Computed values

Formula	Symmetry	Theory	Result
K2CaZr3O8	R3m	r2SCAN + SOC	energy separation of the spin-split valence bands 1 meV; energy separation of the spin-split conduction bands 0.00 meV
RaPb(BO3)2	R-3	r2SCAN + SOC	energy separation of the spin-split valence bands 0.00 meV; valence-band linear Rashba/Dresselhaus spin-splitting coefficient 0.00 eV Å; energy separation of the spin-split conduction bands 0.00 meV; spin-splitting coefficient α for conduction electrons 0.00 eV Å
willemite (Zn2SiO4)	-	r2SCAN + SOC	energy separation of the spin-split valence bands 0.00 meV; valence-band linear Rashba/Dresselhaus spin-splitting coefficient 0.00 eV Å; energy separation of the spin-split conduction bands 0.00 meV; spin-splitting coefficient α for conduction electrons 0.00 eV Å
Rb2SrThO4	P2/m	r2SCAN + SOC	energy separation of the spin-split valence bands 0.00 meV; valence-band linear Rashba/Dresselhaus spin-splitting coefficient 0.00 eV Å; energy separation of the spin-split conduction bands 0.00 meV; spin-splitting coefficient α for conduction electrons 0.00 eV Å
ZrN2I4	P-1	r2SCAN + SOC	energy separation of the spin-split valence bands 0.00 meV; valence-band linear Rashba/Dresselhaus spin-splitting coefficient 0.00 eV Å; energy separation of the spin-split conduction bands 0.00 meV; spin-splitting coefficient α for conduction electrons 0.00 eV Å
Ba2CuPaS5	Cmc21	r2SCAN + SOC	energy separation of the spin-split valence bands 0.00 meV; valence-band linear Rashba/Dresselhaus spin-splitting coefficient 0.06 eV Å; energy separation of the spin-split conduction bands 2 meV
C12H12AlCl2N	P21	r2SCAN + SOC	energy separation of the spin-split valence bands 0.00 meV; energy separation of the spin-split conduction bands 0.00 meV
C16H18Cl2N2Pd	P-1	r2SCAN + SOC	energy separation of the spin-split valence bands 0.00 meV; valence-band linear Rashba/Dresselhaus spin-splitting coefficient 0.00 eV Å; energy separation of the spin-split conduction bands 0.00 meV; spin-splitting coefficient α for conduction electrons 0.00 eV Å
C22H26N4O4	P-1	r2SCAN + SOC	energy separation of the spin-split valence bands 0.00 meV; valence-band linear Rashba/Dresselhaus spin-splitting coefficient 0.00 eV Å; energy separation of the spin-split conduction bands 0.00 meV; spin-splitting coefficient α for conduction electrons 0.00 eV Å
C12H11N3O3	P-1	r2SCAN + SOC	energy separation of the spin-split valence bands 0.00 meV; valence-band linear Rashba/Dresselhaus spin-splitting coefficient 0.00 eV Å; energy separation of the spin-split conduction bands 0.00 meV; spin-splitting coefficient α for conduction electrons 0.00 eV Å
BaSrPtO3	C2/m	r2SCAN + SOC	energy separation of the spin-split valence bands 0.00 meV; valence-band linear Rashba/Dresselhaus spin-splitting coefficient 0.00 eV Å; energy separation of the spin-split conduction bands 0.00 meV; spin-splitting coefficient α for conduction electrons 0.00 eV Å
BaAgScSe3	P21/m	r2SCAN + SOC	energy separation of the spin-split valence bands 0.00 meV; valence-band linear Rashba/Dresselhaus spin-splitting coefficient 0.00 eV Å; energy separation of the spin-split conduction bands 0.00 meV; spin-splitting coefficient α for conduction electrons 0.00 eV Å
C10H10N4S	P-1	r2SCAN + SOC	energy separation of the spin-split valence bands 0.00 meV; valence-band linear Rashba/Dresselhaus spin-splitting coefficient 0.00 eV Å; energy separation of the spin-split conduction bands 0.00 meV; spin-splitting coefficient α for conduction electrons 0.00 eV Å
CuInHfTe2Se	Cmcm	r2SCAN + SOC	energy separation of the spin-split valence bands 0.00 meV; valence-band linear Rashba/Dresselhaus spin-splitting coefficient 0.00 eV Å; energy separation of the spin-split conduction bands 0.00 meV; spin-splitting coefficient α for conduction electrons 0.00 eV Å
YBr2Cl	C2/m	r2SCAN + SOC	energy separation of the spin-split valence bands 0.00 meV; valence-band linear Rashba/Dresselhaus spin-splitting coefficient 0.00 eV Å; energy separation of the spin-split conduction bands 0.00 meV; spin-splitting coefficient α for conduction electrons 0.00 eV Å
Ca4Ta2O9	P-3c1	r2SCAN + SOC	energy separation of the spin-split valence bands 0.00 meV; valence-band linear Rashba/Dresselhaus spin-splitting coefficient 0.00 eV Å; energy separation of the spin-split conduction bands 0.00 meV; spin-splitting coefficient α for conduction electrons 0.00 eV Å
C20H26CdN4O12S2	P-1	r2SCAN + SOC	energy separation of the spin-split valence bands 0.00 meV; valence-band linear Rashba/Dresselhaus spin-splitting coefficient 0.00 eV Å; energy separation of the spin-split conduction bands 0.00 meV; spin-splitting coefficient α for conduction electrons 0.00 eV Å
KCuTeBr6	C2	r2SCAN + SOC	energy separation of the spin-split valence bands 16 meV; energy separation of the spin-split conduction bands 250 meV
Ba2YF7	C2/c	r2SCAN + SOC	energy separation of the spin-split valence bands 0.00 meV; valence-band linear Rashba/Dresselhaus spin-splitting coefficient 0.00 eV Å; energy separation of the spin-split conduction bands 0.00 meV; spin-splitting coefficient α for conduction electrons 0.00 eV Å
Y2WO6	P212121	r2SCAN + SOC	energy separation of the spin-split valence bands 0.00 meV; valence-band linear Rashba/Dresselhaus spin-splitting coefficient 0.06 eV Å; energy separation of the spin-split conduction bands 44 meV
C10H6F4I2N2S	P-1	r2SCAN + SOC	energy separation of the spin-split valence bands 0.00 meV; valence-band linear Rashba/Dresselhaus spin-splitting coefficient 0.00 eV Å; energy separation of the spin-split conduction bands 0.00 meV; spin-splitting coefficient α for conduction electrons 0.00 eV Å
ScAsS	Pnma	r2SCAN + SOC	energy separation of the spin-split valence bands 0.00 meV; valence-band linear Rashba/Dresselhaus spin-splitting coefficient 0.00 eV Å; energy separation of the spin-split conduction bands 0.00 meV; spin-splitting coefficient α for conduction electrons 0.00 eV Å
Sr2BiScO6	P21/c	r2SCAN + SOC	energy separation of the spin-split valence bands 0.00 meV; valence-band linear Rashba/Dresselhaus spin-splitting coefficient 0.00 eV Å; energy separation of the spin-split conduction bands 0.00 meV; spin-splitting coefficient α for conduction electrons 0.00 eV Å
Y2Zr24O51	Pmm2	r2SCAN + SOC	energy separation of the spin-split valence bands 0.00 meV; energy separation of the spin-split conduction bands 0.00 meV
BiS2	C2/m	r2SCAN + SOC	energy separation of the spin-split valence bands 0.00 meV; valence-band linear Rashba/Dresselhaus spin-splitting coefficient 0.00 eV Å; energy separation of the spin-split conduction bands 0.00 meV; spin-splitting coefficient α for conduction electrons 0.00 eV Å
Rb2SrMgH6	Fm-3m	r2SCAN + SOC	energy separation of the spin-split valence bands 0.00 meV; valence-band linear Rashba/Dresselhaus spin-splitting coefficient 0.00 eV Å; energy separation of the spin-split conduction bands 0.00 meV; spin-splitting coefficient α for conduction electrons 0.00 eV Å
SrLaAgTe3	P21/m	r2SCAN + SOC	energy separation of the spin-split valence bands 0.00 meV; valence-band linear Rashba/Dresselhaus spin-splitting coefficient 0.00 eV Å; energy separation of the spin-split conduction bands 0.00 meV; spin-splitting coefficient α for conduction electrons 0.00 eV Å
MgZn2TeO6	C2/c	r2SCAN + SOC	energy separation of the spin-split valence bands 0.00 meV; valence-band linear Rashba/Dresselhaus spin-splitting coefficient 0.00 eV Å; energy separation of the spin-split conduction bands 0.00 meV; spin-splitting coefficient α for conduction electrons 0.00 eV Å
CsYGeI6	P312	r2SCAN + SOC	energy separation of the spin-split valence bands 140 meV; energy separation of the spin-split conduction bands 30 meV
AgH3F4	R-3c	r2SCAN + SOC	energy separation of the spin-split valence bands 0.00 meV; valence-band linear Rashba/Dresselhaus spin-splitting coefficient 0.00 eV Å; energy separation of the spin-split conduction bands 0.00 meV; spin-splitting coefficient α for conduction electrons 0.00 eV Å
β-SnWO4	-	r2SCAN + SOC	energy separation of the spin-split valence bands 42 meV; valence-band linear Rashba/Dresselhaus spin-splitting coefficient 0.23 eV Å; energy separation of the spin-split conduction bands 93 meV; spin-splitting coefficient α for conduction electrons 0.35 eV Å
Li2MgGeO4	Pmn21	r2SCAN + SOC	energy separation of the spin-split valence bands 0.00 meV; energy separation of the spin-split conduction bands 0.00 meV